Computed values

BeEu2Si3 in Imm2, #44 by r²SCAN => total magnetization 0.00 μB per formula unit
PBr3Cl6 in P1, #1 by r2SCAN+D4 => magnetic moment per formula unit 0.00 μB
InAg2Tm in Fm-3m, #225 by PBEsol (remark: other calculations of this phase find no net moment) => magnetic moment 1.41 μB/formula unit
Y2ScIn2 in P4/mbm by r²SCAN => magnetic moment per formula unit 0.00 μB
NaVSi2O6 in C2/c by optB88-vdW (remark: in its own antiferromagnetic order) => total magnetic moment 0.00 μB/formula unit
PbOs2O6 in P4/mmm by HSE06 => total magnetic moment per formula unit 0.00 μB
CrFeSi2 in P21, #4 by PBE (remark: other calculations of this phase find no net moment) => total spin moment per formula unit 1.10 μB
GaNa2BO4 in I-4, #82 by r²SCAN => total spin moment 0.00 μB per formula unit
MnWPt10 in C2/m by PBEsol (remark: not the ground state) => magnetic moment 4.39 μB/formula unit
Y2I3 in C2/m, #12 by vdW-DF3-opt2 => total spin moment per formula unit 0.00 μB
NbCuLu2O6 in Pnnm, #58 by r²SCAN => magnetic moment per formula unit 0.00 μB
MnMgLi2F7 in Ima2, #46 by PBE+U (remark: another spin order may be lower) => net magnetic moment per f.u. 4.00 μ_B
Al5FePdSr in Imm2, #44 by r²SCAN => magnetic moment 2.25 μB per formula unit
InYCaSrTe4 in P2/m, #10 by HSEsol => total spin moment 0.00 μB per formula unit
Rb2HgCl4 in Ama2 by r2SCAN+rVV10 => magnetic moment 0.00 μB per formula unit
WMnP2 in P63/mmc by r²SCAN => magnetic moment 0.00 μB per formula unit
MnO in I-4m2, #119 by LDA => magnetic moment per formula unit 0.00 μB
MnCd4Se2Te3 in Imm2, #44 by vdW-DF2 (remark: not the ground state) => total magnetic moment per formula unit 4.98 μB
Y3InO6 in Ia-3 by r²SCAN => magnetic moment 0.00 μB/formula unit
Th3RhIr2P3 in P63/mmc by r²SCAN => net moment 0.00 μB/formula unit
ZnY4Te3 in R-3m, #166 by r2SCAN+rVV10 => total magnetic moment 0.00 μB/formula unit
MnCo2Ni4Pt in Fmm2 by PBEsol (remark: another spin order may be lower) => total magnetic moment per formula unit 9.77 μB
VNaK2O4 in P21/m, #11 by r²SCAN => magnetic moment 0.00 μB/formula unit
TaHfTeI7 in P-1, #2 by r2SCAN+D4 => magnetic moment per formula unit 0.00 μB
NiAsO4 in I41md, #109 by r2SCANh => net magnetic moment 1.00 μB/formula unit
FeK4Te3 in P213, #198 by r2SCAN+rVV10 => magnetic moment 0.00 μB per formula unit
Ru6SrBAs3 in P-6m2, #187 by PBE => total magnetization 0.00 μB per formula unit
RbLuHfO4 in C2/m by r²SCAN => magnetic moment 0.00 μB/formula unit
L12-ordered IrMn3 by PBE => net magnetic moment 1.47 μB per formula unit
Cu5Pt2NiCo4 in Pmm2, #25 by PBE (remark: another spin order may be lower) => net moment per formula unit 7.78 μB
YAP (AlYO3) by r²SCAN => magnetic moment 0.00 μB/formula unit
MnGe in Pm-3m, #221 by SCAN (remark: another spin order may be lower) => net magnetic moment 3.79 μB/formula unit